Ca3Cr2(SeO3)6 (R-3c) by HSE06 -> computed E_gap 4.5 eV
AlSiSe3 (P-31m, no. 162) by r²SCAN -> bandgap (r2SCAN, SOC not included) 2.15 eV
C18H14CuN8O8S2 (P-1, no. 2) by r²SCAN+rVV10 -> E_hull 223 meV per atom, cohesive energy 5.07 eV/atom, density ρ 1.92 g/cm³
CsTlCaBr6 (P312, no. 149) by r²SCAN+rVV10 -> m_h (∥ ab) 5.4 m₀, c-axis hole effective mass 38 m₀
Ni2PdTiO6 (R3, no. 146) by HSE06 -> computed minimum direct band gap 2.30 eV
Bi2In2Te5 (P-3m1) by r²SCAN+rVV10 -> EFG V_zz (Bi) 1.18 ×10²¹ V/m², EFG asymmetry parameter η at the Bi site 0.00, magnitude of the Bi quadrupole coupling constant 12.0 MHz, highest Bi NQR frequency 2.00 MHz, EFG V_zz (In) 3.80 ×10²¹ V/m², EFG asymmetry parameter η at the In site 0.00
ZrVSe3Te (P3m1, no. 156) by rVV10 -> V/N 25 A^3/atom
YSc2Ag (Immm) by r²SCAN -> mean Bader basin volume V_Bader of Y 19.7 Å^3, mean Bader basin volume V_Bader of Sc 19.2 Å^3, mean Bader basin volume V_Bader of Ag 35.1 Å^3